Calculated properties

* Sr2GaSbO6 (P21/c, #14): DFT-r2SCAN electron effective mass 0.32 electron masses